DFT results

Q: What does r2SCAN+rVV10 give for BaYS2F (space group P4/mmm)?
A: The m_h* (ab plane) is 0.47 mₑ and the effective mass of holes in the c direction is 3.2 mₑ.

Task: estimate the LMBJ result for NaHgI3 (space group C2/m).
Answer: calculated energy gap 2.43 eV

Q: What does PBEsol+DMFT give for rhombohedral lanthanum ferrite?
A: The calculated energy gap is 2.83 eV.

Task: estimate the r2SCAN meta-GGA result for Mg6PtGa (space group I4/mmm).
Answer: atomic volume 19.3 A^3/atom

Q: What does r2SCAN+rVV10 give for NiMnTe2 (space group P21/c)?
A: The density of states at the Fermi level is 0.41 per eV per atom.

Task: estimate the r2SCAN+rVV10 result for TlAgLaCl5 (space group C2/c).
Answer: atomic volume 29.9 A^3/atom

Task: estimate the r2SCAN meta-GGA result for Cu5PdS4 (space group Pmmn).
Answer: ⟨V_Bader⟩(Cu) 12.7 Å3, ⟨V_Bader⟩(Pd) 16.4 Å3 and ⟨V_Bader⟩(S) 19.6 Å3

Task: estimate the r2SCAN meta-GGA result for Li2CdP4O12 (space group Pnma).
Answer: conduction-band effective mass along b 0.55 mₑ, effective electron mass in the c direction 0.62 mₑ and conduction-band effective mass along a 0.63 mₑ

Q: What does r2SCAN+rVV10 give for NaLi2PuBr6 (space group R3)?
A: The n-type DOS effective mass is 24 mₑ, the conduction band effective density of states N_c at 300 K is 3e+21 cm^-3, the energy offset of the next same-spin conduction band is 0.00 eV, the energy separation to the opposite-spin conduction band minimum is 1.67 eV, the hole density-of-states effective mass is 26 mₑ and the VB effective density of states at 300 K is 3.3e+21 cm^-3.

Task: estimate the r2SCAN meta-GGA result for BaNiGa3 (space group Cmcm).
Answer: plasma energy ħω_p 4.00 eV, rms electron group velocity at E_F 4.99 ×10⁵ m/s, electrical resistivity times electron MFP 16.4 ×10⁻¹⁶ Ω m², ħω_p,min 3.53 eV, largest intraband plasma frequency 4.43 eV and resistivity–mean free path product along the best axis 13.3 ×10⁻¹⁶ Ω m²

Task: estimate the r2SCAN+rVV10 result for 1T-hafnium ditelluride (space group P-3m1).
Answer: average self-force constant of Hf 112 N/m and average self-force constant of Te 100 N/m

Task: estimate the r2SCAN meta-GGA result for Cs2PbV2O7 (space group R-3m).
Answer: m_e* (∥ ab) 3.3 mₑ and effective electron mass in the c direction 2.3 mₑ

Q: What does r2SCAN+rVV10 shifted to the HSE06 gap give for (HBr)(Br2) (space group P-1)?
A: The calculated energy difference ΔE (absorption onset minus band gap) is 0.30 eV, the direct absorption onset at α = 10 μm⁻¹ is 3.69 eV, the direct-transition absorption coefficient α(589 nm) is 0.00 per μm and the η_max of an ideal 0.5 μm thick solar cell (direct transitions only) is 4.5 %.

Q: What does r2SCAN+rVV10 give for CsIn4Cl5 (space group C2/m)?
A: The E_hull is 120 meV/atom, the atomisation energy per atom is 2.98 eV atom⁻¹ and the volumetric mass density is 3.84 g/cm3.

Q: What does HSEsol give for PbCu15Cd8GaSi7Te32 (space group P1)?
A: The net magnetic moment μ is 0.00 Bohr magnetons per atom.

Q: What does r2SCAN+rVV10 give for C22H18O6 (space group C2)?
A: The E_hull is 242 meV/atom, the atomisation energy per atom is 5.19 eV atom⁻¹ and the volumetric mass density is 1.53 g/cm3.

Task: estimate the r2SCAN meta-GGA result for Rh5IrPt6 (space group Immm).
Answer: 400–700 nm absorption cross section per volume of a sphere in water in the small-particle limit 7.8 μm²/μm³ and 700–1350 nm absorption cross section per volume of a sphere in water in the small-particle limit 1.5 μm²/μm³

Task: estimate the r2SCAN+rVV10 result for Na3Tl3MgCl8 (space group R-3m).
Answer: mean atoms-in-molecules (AIM) charge on Na 0.88 e, mean atoms-in-molecules (AIM) charge on Tl 0.73 e, mean atoms-in-molecules (AIM) charge on Mg 1.74 e and mean atoms-in-molecules (AIM) charge on Cl -0.82 e

Task: estimate the r2SCAN+U result for 2H-YCuO2 (space group P63/mmc).
Answer: volumetric mass density 4.99 g/cm3 and energy above the convex hull of competing phases 15 meV/atom

Task: estimate the r2SCAN meta-GGA result for Rb2Ga2Sb2O7 (space group P-3m1).
Answer: E_hull 0.0 meV/atom, atomisation energy per atom 4.32 eV atom⁻¹, volumetric mass density 4.46 g/cm3 and heat of formation with spin-orbit effects included -1.846 eV atom⁻¹

Task: estimate the r2SCAN+U result for NiMnTi2O6 (space group R3).
Answer: shear modulus G 81.0 GPa, elastic modulus 212 GPa, Poisson ratio 0.31, volumetric mass density 4.83 g/cm3, hydrostatic bulk modulus 185 GPa and universal anisotropic index 0.19

Q: What does r2SCAN meta-GGA give for La3Pt4Si2 (space group C2/m)?
A: The resistivity–mean free path product along the worst axis is 36.2 ×10⁻¹⁶ Ω m².

Q: What does r2SCAN meta-GGA give for LaAu2Al5 (space group Immm)?
A: The ⟨V_Bader⟩(La) is 22.8 Å3, the ⟨V_Bader⟩(Au) is 35.2 Å3 and the ⟨V_Bader⟩(Al) is 12.2 Å3.

Task: estimate the r2SCAN+rVV10 result for orthorhombic Sr2In2O5(100)/cubic NaBr(100).
Answer: smallest cross-interface atomic separation 2.21 angstrom